Computed values

V3CrRu4 (Im-3m) by GGA-PBEsol => volume 13 Å³ per atom
amorphous Nb0.7Hf0.3O2.35 on 4H-SiC by dielectric-dependent PBE0 (remark: a learned potential made the glass) => computed band gap of the dielectric 5.54 eV
Hf2Ti3N4 (P-3m1) by r2SCAN+DMFT at 600 K with no U on the anions => DMFT optical spectral weight below 0.5 eV relative to band theory 95 %, daylight transmittance of a 10 nm film of the metal from dynamical mean-field theory 38 %, DMFT solar absorptance of a flat surface 38.5 %, DMFT absorption coefficient at 5000 nm 38.6 per μm, R(5000 nm) from DMFT 89 %, paramagnetic gap from the DMFT optics calculation 0.0 eV
a-Ge–Se–S (33 at.% Ge, 37 at.% Se and 30 at.% S) by r2SCAN+rVV10 (remark: a learned potential made the glass) => phonon heat capacity Cv(100 K) in the harmonic approximation 0.234 J g⁻¹ K⁻¹, phonon heat capacity Cv(150 K) in the harmonic approximation 0.295 J g⁻¹ K⁻¹, phonon heat capacity Cv(200 K) in the harmonic approximation 0.330 J g⁻¹ K⁻¹, phonon heat capacity Cv(250 K) in the harmonic approximation 0.351 J g⁻¹ K⁻¹, phonon heat capacity Cv(300 K) in the harmonic approximation 0.363 J g⁻¹ K⁻¹, phonon heat capacity Cv(400 K) in the harmonic approximation 0.377 J g⁻¹ K⁻¹